DFT results

laitakarite (Bi4Se3) (space group R-3m), +3% biaxial strain in the (0001) plane by SevenNet-0+D3(BJ) (machine-learned potential) → frequency of the lowest Γ-point optical mode (negative values denote imaginary frequencies) 34.49 1/cm
CdInPS (space group R3m) by PBEsol → frequency of the lowest Γ-point optical mode (negative values denote imaginary frequencies) 45.94 1/cm
Bi₂Pt₂Pd (space group R-3m), +1% biaxial strain in the (0001) plane by PBEsol → frequency of the lowest Γ-point optical mode (negative values denote imaginary frequencies) 77.90 1/cm
Al₈Ta₃Y (space group R3m) by MACE-MPA-0 (machine-learned potential) → frequency of the lowest Γ-point optical mode (negative values denote imaginary frequencies) 37.07 1/cm
Ba2SrCaTe4 (space group P2/m) by r2SCAN → frequency of the lowest Γ-point optical mode (negative values denote imaginary frequencies) 46.62 1/cm, κl,avg (300 K) 3.842 W m⁻¹ K⁻¹, lattice thermal conductivity (κxx + κyy + κzz)/3 at 300 K with one isotope per element 3.904 W m⁻¹ K⁻¹
SrCa2N2 (space group P-3m1) by PBEsol → frequency of the lowest Γ-point optical mode (negative values denote imaginary frequencies) 81.29 1/cm, average high-frequency dielectric constant 6.142, long-wavelength index of refraction (isotropic average) 2.478
Be2ZnCdSe4 (space group Pm) by PBEsol → frequency of the lowest Γ-point optical mode (negative values denote imaginary frequencies) 48.43 1/cm, average high-frequency dielectric constant 6.873, long-wavelength index of refraction (isotropic average) 2.622
SnIn (space group P4/mmm) by PBEsol → frequency of the lowest Γ-point optical mode (negative values denote imaginary frequencies) 26.21 1/cm